Calculated properties

compound, space group, case, functional, remark, result, measured
Ca2MnO3(PO4), Cm, -, r2SCAN+U, -, mean Ca Bader volume 12.4 Å³; mean Mn Bader volume 7.6 Å³; mean P Bader volume 2.8 Å³; mean O Bader volume 16.4 Å³, -
Na2Cr2SiS6, C2/m, -, r2SCAN, -, spacing between the uppermost valence band and the next one of like spin 0.00 eV, -
Bi4O7, P-1, -, r2SCAN, -, single-crystal elastic constant C24 0.2 GPa; single-crystal elastic constant C25 -2.5 GPa; single-crystal elastic constant C26 -3.3 GPa; single-crystal elastic constant C34 19.7 GPa; single-crystal elastic constant C35 0.4 GPa; single-crystal elastic constant C36 -9.2 GPa, -
CsNa2TiBr6, P1, -, r2SCAN+U+rVV10, -, electron DOS effective mass 5.2 m0; NC (300 K) 3e+20 cm⁻³; energy of the next same-spin conduction band above the lowest conduction band 0.06 eV; separation between Ec↑ and Ec↓ 0.71 eV; hole effective mass 8.3 m0; density of states effective mass of holes 6.0 m0, -
ordered Mg0.25Zn0.75Se, I-42m, magnesium vacancy, r2SCAN with HSE06 band edges, further charges may be stable, unpaired electron number in the q = +2 state 0.00; unpaired electron number in the q = -1 state 1; unpaired electron number in the q = -2 state 0.00, -
C-type Y2O3, -, pair made of zirconium substituting for yttrium and an interstitial hydrogen atom, PBE0, -, pairing energy for (Zr_Y–H_i)•• from Zr_Y• + H_i• (energy cost of separating the pair) -0.26 eV; pairing energy for (Zr_Y–H_i)× from Zr_Y• + H_i′ (energy cost of separating the pair) 0.30 eV; pairing energy for (Zr_Y–H_i)′ from Zr_Y× + H_i′ (energy cost of separating the pair) 0.14 eV; pairing energy for (Zr_Y–H_i)′′ from Zr_Y′ + H_i′ (energy cost of separating the pair) -0.05 eV, -
V6Fe7, R-3m, -, r2SCAN + SOC, -, anisotropy constant K 0.45 MJ/m³; anisotropy energy E_ani 0.041 meV per magnetic atom; magnetocrystalline anisotropy field μ₀H_A 1.9 T; magnetic hardness parameter √(K/(μ₀M_s²)) 1.30; upper limit of the energy product 67 kJ/m³; net spin magnetization 0.58 T, -
K2Zr(NH2)6, R-3c, -, HSE06, -, computed direct band gap 4.63 eV; computed energy gap including spin-orbit interaction 4.63 eV, -
BiSiTe3, P-31m, oxygen substituting for tellurium, r2SCAN+rVV10 with HSE06 band edges, further charges may be stable, charge-state transition level (0/-2) referenced to the VBM 0.81 eV; charge-state transition level (0/-2) under the CBM 0.37 eV, -
LiTl3Zr2S6, C2/m, -, r2SCAN, -, formation energy from the elements -1.31 eV per atom, -
non-crystalline 37Ta2O5·63TeO2, -, -, r2SCAN+rVV10, a learned potential made the glass, mass per unit volume 6.419 g/cm³; elastic modulus 63.938 GPa; mean coordination of the cations 4.884; mean bond length 1.956 angstrom; formation energy -2.203 eV per atom, -
Sc2Nb3Ge4(100), Pnma, terminated by 2 Sc over Ge, r2SCAN, -, perpendicular relaxation of the outermost scandium atoms away from the slab's central plane -0.25 angstrom, -
RbGdW2O8, C2/c, at 300 K, r2SCAN, -, heat-carrier mean free path (median) 18 nm; median group velocity vg of the heat carriers 2.2 km s⁻¹; median relaxation time of heat-carrying phonons 7.9 ps, -
calcium ferrite-type CaAl2O4, Pnma, -, r2SCAN, -, electron DOS effective mass 1.1 m0; NC (300 K) 2.9e+19 cm⁻³; energy distance from the lowest conduction band to the next 0.21 eV; hole effective mass 2.3 m0; density of states effective mass of holes 3.2 m0; NV (300 K) 1.5e+20 cm⁻³, -
C10H12CdCl2CuN4O7, P-1, -, HSE06, -, computed direct band gap 3.57 eV, -
YbCu4Al8, I4/mmm, -, r2SCAN, -, single-crystal elastic constant C11 210 GPa; single-crystal elastic constant C12 69.1 GPa; single-crystal elastic constant C13 55.7 GPa; single-crystal elastic constant C33 217 GPa; single-crystal elastic constant C44 72.1 GPa; single-crystal elastic constant C66 81.7 GPa, -
BaBi2Ga2O7, C2, -, r2SCAN, -, B0 39 GPa, -
SrAg6O4, Pnna, -, r2SCAN, -, position of the strongest infrared absorption band 442 cm⁻¹; intensity of the strongest infrared line 664 km/mol; sum of IR intensities 3689 km/mol; highest longitudinal-optic (LO) polar mode frequency 531 cm⁻¹, -
MgNbZnIn, Pmmm, -, r2SCAN, -, ρλ product along the least favorable axis 21.7 ×10⁻¹⁶ Ω m², -
K2As2Se3S, P1, -, r2SCAN+rVV10 shifted to the HSE06 gap, -, "refractive index at 589 nm for light polarized at 31° to b 2.23; n (λ = 589 nm, E at 34° to a) 2.70; RI at 589 nm (13° from the c axis) 3.67", -
cubic GaN(110) covered by Mo2N(101), -, -, r2SCAN+rVV10, -, shortest interatomic distance across the interface 1.98 angstrom; dipole-induced potential shift at the interface -0.611 eV, -
Ag2Ga2Te3S(11-1), C2, "terminated by AgTe over Ga, from the bulk band edges", r2SCAN+rVV10, -, surface ionization energy 5.34 eV, -
Hf4IrPd, P4/mcc, "nickel substituting for palladium, 1 in 4", r2SCAN, -, electronic DOS in a window of about ±0.4 eV centered on the Fermi energy 1.012 states/eV per atom, -
rock salt LiF, -, -, r2SCAN, -, second-order elastic constant C33 139 GPa; second-order elastic constant C44 67.3 GPa; second-order elastic constant C66 67.3 GPa, "C44 = 63 GPa (rock-salt, single crystal, 293 K)"